{"compound": "SrPt3Ag2", "space_group": "P6/mmm", "method": "DFT (r2SCAN)", "energy above the hull (EAH) [meV atom⁻¹]": 54, "cohesive energy [eV per atom]": 4.56, "N(E_F) [per eV per atom]": 0.31, "γ_bare [mJ/(mol K²)]": 4.38, "D_calc [g/cm³]": 12.6, "formation energy with SOC [eV per atom]": -0.441}
{"compound": "NbPd", "space_group": "P4/mmm", "method": "DFT (r2SCAN)", "entropy S at T = 298.15 K [J/(mol K)]": 69.20}
{"compound": "TiZr2Zn3", "space_group": "P4/mmm", "method": "PBEsol+DMFT", "coefficient of the T-linear term in the electronic heat capacity [mJ/(mol K²)]": 3.096}
{"compound": "Ta6MnSn2", "space_group": "P-62m, hexagonal", "method": "DFT (r2SCAN)", "energy above the hull (EAH) [meV atom⁻¹]": 119, "cohesive energy [eV per atom]": 6.36, "N(E_F) [per eV per atom]": 0.57, "γ_bare [mJ/(mol K²)]": 12.06, "D_calc [g/cm³]": 14.1, "formation energy with SOC [eV per atom]": 0.012}
{"compound": "Sc2Pd8Te", "space_group": "P4/mmm, tetragonal", "method": "DFT (r2SCAN)", "energy above the hull (EAH) [meV atom⁻¹]": 0.0, "cohesive energy [eV per atom]": 4.66, "N(E_F) [per eV per atom]": 0.27, "γ_bare [mJ/(mol K²)]": 6.9, "D_calc [g/cm³]": 9.65, "formation energy with SOC [eV per atom]": -0.734}
{"compound": "TaPd2", "space_group": "Immm, orthorhombic", "method": "DFT (r2SCAN)", "energy above the hull (EAH) [meV atom⁻¹]": 0.0, "cohesive energy [eV per atom]": 5.84, "N(E_F) [per eV per atom]": 0.57, "γ_bare [mJ/(mol K²)]": 4.02, "D_calc [g/cm³]": 14.03, "formation energy with SOC [eV per atom]": -0.455}
{"compound": "WRu2Be", "space_group": "Fm-3m, cubic", "system": "element: Be", "method": "r²SCAN, harmonic", "upper-to-lower edge frequency ratio of the lowest phonon band gap (r2SCAN, 1 if no gap)": 1.32, "DFT-r2SCAN zero point energy [meV atom⁻¹]": 43.0, "S_vib(298 K, r2SCAN) [J/(mol K)]": 103.6, "average vibrational frequency of Be (r2SCAN) [1/cm]": 361, "average force constant of the Be atoms from the r2SCAN meta-GGA [N/m]": 70, "1D u_rms(Be) at 0 K (r2SCAN) [Å]": 0.0729}
{"compound": "InNiSb", "space_group": "F-43m, cubic", "method": "PBEsol+DMFT", "coefficient of the T-linear term in the electronic heat capacity [mJ/(mol K²)]": 2.988}
{"compound": "WNiPt2", "space_group": "Pmmm", "method": "DFT (r2SCAN)", "energy above the hull (EAH) [meV atom⁻¹]": 57, "cohesive energy [eV per atom]": 6.21, "N(E_F) [per eV per atom]": 0.69, "γ_bare [mJ/(mol K²)]": 6.48, "D_calc [g/cm³]": 18.58, "formation energy with SOC [eV per atom]": -0.204}
{"compound": "Y3In4", "space_group": "Immm, orthorhombic", "method": "DFT (r2SCAN)", "energy above the hull (EAH) [meV atom⁻¹]": 48, "cohesive energy [eV per atom]": 3.71, "N(E_F) [per eV per atom]": 0.50, "γ_bare [mJ/(mol K²)]": 8.26, "D_calc [g/cm³]": 6.50}
{"compound": "Mo2Sb3", "space_group": "R-3c, rhombohedral", "method": "PBEsol+DMFT", "coefficient of the T-linear term in the electronic heat capacity [mJ/(mol K²)]": 15.435}
{"compound": "Sc5Pt6Al", "space_group": "Immm, orthorhombic", "method": "DFT (r2SCAN)", "energy above the hull (EAH) [meV atom⁻¹]": 47, "cohesive energy [eV per atom]": 6.07, "N(E_F) [per eV per atom]": 0.48, "γ_bare [mJ/(mol K²)]": 13.7, "D_calc [g/cm³]": 11.48, "formation energy with SOC [eV per atom]": -1.224}
{"compound": "TaMn2Ga5", "space_group": "I4/mmm, tetragonal", "method": "DFT (r2SCAN)", "energy above the hull (EAH) [meV atom⁻¹]": 62, "cohesive energy [eV per atom]": 3.74, "N(E_F) [per eV per atom]": 0.41, "γ_bare [mJ/(mol K²)]": 7.68, "D_calc [g/cm³]": 9.03, "formation energy with SOC [eV per atom]": -0.162}
{"compound": "NbFe3", "space_group": "R-3m, rhombohedral", "method": "DFT (r2SCAN)", "energy above the hull (EAH) [meV atom⁻¹]": 91, "cohesive energy [eV per atom]": 5.04, "N(E_F) [per eV per atom]": 1.02, "γ_bare [mJ/(mol K²)]": 9.60, "D_calc [g/cm³]": 8.13}
{"compound": "MgZnSi2As4", "space_group": "I-4", "method": "DFT (r2SCAN)", "phonon entropy S_ph(50 K) [J/(mol K)]": 24.0, "phonon entropy S_ph(100 K) [J/(mol K)]": 74.4, "phonon entropy S_ph(200 K) [J/(mol K)]": 164.8, "phonon entropy S_ph(298 K) [J/(mol K)]": 232.0, "phonon entropy S_ph(600 K) [J/(mol K)]": 363.2, "phonon entropy S_ph(1000 K) [J/(mol K)]": 463.2}
{"compound": "BiNiIrO6", "space_group": "P42nm", "method": "r²SCAN+U", "phonon entropy S_ph(50 K) [J/(mol K)]": 10.8, "phonon entropy S_ph(100 K) [J/(mol K)]": 42.3, "phonon entropy S_ph(200 K) [J/(mol K)]": 111.6, "phonon entropy S_ph(298 K) [J/(mol K)]": 172.8, "phonon entropy S_ph(600 K) [J/(mol K)]": 307.8, "phonon entropy S_ph(1000 K) [J/(mol K)]": 416.7}
{"compound": "CoAg2Cu2", "space_group": "I4/mmm, tetragonal", "method": "PBEsol+DMFT", "coefficient of the T-linear term in the electronic heat capacity [mJ/(mol K²)]": 70.50}
{"compound": "TiFePt6", "space_group": "P4/mmm, tetragonal", "method": "DFT (r2SCAN)", "energy above the hull (EAH) [meV atom⁻¹]": 0.0, "cohesive energy [eV per atom]": 6.06, "N(E_F) [per eV per atom]": 0.48, "γ_bare [mJ/(mol K²)]": 9.04, "D_calc [g/cm³]": 17.81, "formation energy with SOC [eV per atom]": -0.609}
{"compound": "Hf2V3Cr", "space_group": "R-3m", "method": "DFT (r2SCAN)", "energy above the hull (EAH) [meV atom⁻¹]": 10, "cohesive energy [eV per atom]": 5.03, "N(E_F) [per eV per atom]": 1.38, "γ_bare [mJ/(mol K²)]": 19.50, "D_calc [g/cm³]": 9.46, "formation energy with SOC [eV per atom]": 0.004}
{"compound": "Pb2CdBr6", "space_group": "P-3, trigonal", "method": "r²SCAN+rVV10", "isochoric molar heat capacity at 50 K [J/(mol K)]": 134.1, "isochoric molar heat capacity at 100 K [J/(mol K)]": 192.6, "isochoric molar heat capacity at 200 K [J/(mol K)]": 216.0, "isochoric molar heat capacity at 298 K [J/(mol K)]": 220.5, "isochoric molar heat capacity at 600 K [J/(mol K)]": 223.2, "isochoric molar heat capacity at 1000 K [J/(mol K)]": 224.1}
{"compound": "anti-CdI2-type Ti2O", "space_group": "P-3m1", "method": "PBEsol+DMFT", "coefficient of the T-linear term in the electronic heat capacity [mJ/(mol K²)]": 3.036}
{"compound": "CaVTeO6", "space_group": "P-31c, trigonal", "method": "DFT (r2SCAN)", "phonon entropy S_ph(50 K) [J/(mol K)]": 10.8, "phonon entropy S_ph(100 K) [J/(mol K)]": 39.6, "phonon entropy S_ph(200 K) [J/(mol K)]": 104.4, "phonon entropy S_ph(298 K) [J/(mol K)]": 162.9, "phonon entropy S_ph(600 K) [J/(mol K)]": 294.3, "phonon entropy S_ph(1000 K) [J/(mol K)]": 403.2}
{"compound": "Nb2Fe3Pt3", "space_group": "Pmmm, orthorhombic", "method": "PBEsol+DMFT", "coefficient of the T-linear term in the electronic heat capacity [mJ/(mol K²)]": 65.104}
{"compound": "MgPt2", "space_group": "Pnma, orthorhombic", "method": "DFT (r2SCAN)", "energy above the hull (EAH) [meV atom⁻¹]": 18, "cohesive energy [eV per atom]": 5.06, "N(E_F) [per eV per atom]": 0.43, "γ_bare [mJ/(mol K²)]": 3.06, "D_calc [g/cm³]": 14.93, "formation energy with SOC [eV per atom]": -0.669}
{"compound": "Sc4InN3", "space_group": "P6_3/mmc, hexagonal", "method": "DFT (r2SCAN)", "phonon entropy S_ph(50 K) [J/(mol K)]": 8.8, "phonon entropy S_ph(100 K) [J/(mol K)]": 34.4, "phonon entropy S_ph(200 K) [J/(mol K)]": 100.0, "phonon entropy S_ph(298 K) [J/(mol K)]": 158.4, "phonon entropy S_ph(600 K) [J/(mol K)]": 281.6, "phonon entropy S_ph(1000 K) [J/(mol K)]": 380.0}
{"compound": "AgAlSnTe4", "space_group": "I-4, tetragonal", "method": "r²SCAN+rVV10", "isochoric molar heat capacity at 50 K [J/(mol K)]": 85.4, "isochoric molar heat capacity at 100 K [J/(mol K)]": 130.2, "isochoric molar heat capacity at 200 K [J/(mol K)]": 159.6, "isochoric molar heat capacity at 298 K [J/(mol K)]": 167.3, "isochoric molar heat capacity at 600 K [J/(mol K)]": 172.9, "isochoric molar heat capacity at 1000 K [J/(mol K)]": 173.6}
{"compound": "Ir7Si", "space_group": "Fm-3m, cubic", "method": "DFT (r2SCAN)", "energy above the hull (EAH) [meV atom⁻¹]": 109, "cohesive energy [eV per atom]": 6.92, "N(E_F) [per eV per atom]": 0.54, "γ_bare [mJ/(mol K²)]": 10.24, "D_calc [g/cm³]": 20.38, "formation energy with SOC [eV per atom]": -0.106}
{"compound": "V2Ru3", "space_group": "I4/mmm, tetragonal", "method": "DFT (r2SCAN)", "energy above the hull (EAH) [meV atom⁻¹]": 64, "cohesive energy [eV per atom]": 5.88, "N(E_F) [per eV per atom]": 0.74, "γ_bare [mJ/(mol K²)]": 8.75, "D_calc [g/cm³]": 9.91}
{"compound": "HfTaNb", "space_group": "P3m1", "system": "(11-20) surface, 4.7 Å film", "method": "PBEsol+DMFT", "coefficient of the T-linear term in the electronic heat capacity [mJ/(mol K²)]": 11.193}
{"compound": "Y2ZrP3", "space_group": "I4/mmm, tetragonal", "method": "PET-OMAD-S (machine-learned potential)", "lowest zone-center optical phonon frequency (negative if imaginary) [1/cm]": 95.12, "linear CTE α_avg (300 K) [ppm/K]": 11.93, "thermodynamic Grüneisen parameter γ_th at 300 K": 1.869, "isobaric heat capacity C_p at T = 300 K [J/(mol K)]": 138.06, "entropy S at T = 298.15 K [J/(mol K)]": 167.70}
{"compound": "half-Heusler ZrPdSn", "method": "DFT (PBEsol)", "lowest zone-center optical phonon frequency (negative if imaginary) [1/cm]": 176.5, "linear CTE α_avg (300 K) [ppm/K]": 7.774, "thermodynamic Grüneisen parameter γ_th at 300 K": 1.645, "isobaric heat capacity C_p at T = 300 K [J/(mol K)]": 72.09, "entropy S at T = 298.15 K [J/(mol K)]": 102.21}
{"compound": "NiB", "space_group": "Pnma", "method": "DFT (r2SCAN)", "energy above the hull (EAH) [meV atom⁻¹]": 10, "cohesive energy [eV per atom]": 5.66, "N(E_F) [per eV per atom]": 0.36, "γ_bare [mJ/(mol K²)]": 1.72, "D_calc [g/cm³]": 7.28, "experimental value": "NiB (CrB type, Cmcm): density = 7.13 g/cm³"}